First-principles data

Within r²SCAN, NbPt₈ [I4/mmm] is found to have a bulk modulus of 270 GPa.

Within r²SCAN, NbVIr₂Ge₂ [Pm] is found to have a bulk modulus of 204 GPa.

Within r²SCAN, PtGe [P6₃/mmc] is found to have a bulk modulus of 167 GPa.

BaMg₂Ga₂ [I4/mmm] was studied in r²SCAN, where its bulk modulus equals 41 GPa.

Within r²SCAN, Ru₂In₂Ga [P4/mbm] is found to have a bulk modulus of 152 GPa.

Sr₆SSe₃Te₂ [C2/m] was studied in PET-OMAD-S (machine-learned potential), where its bulk modulus equals 45 GPa.

Ba₂PdCu [R3m] was studied in r²SCAN+rVV10, where its bulk modulus equals 20 GPa.

NbMnRhAl [F4̄3m] was studied in GGA-PBEsol, where its bulk modulus equals 226 GPa.

NbTaC [P2₁/m] was studied in GGA-PBEsol, where its bulk modulus equals 253 GPa.

Within r²SCAN, C14 VBe₂ [P6₃/mmc] is found to have a bulk modulus of 155 GPa.

Within r²SCAN+rVV10, SrZrNi₂As₂ [P3̄m1] is found to have a bulk modulus of 108 GPa.

ZrFe₄B [P6/mmm] was studied in r²SCAN, where its bulk modulus equals 172 GPa.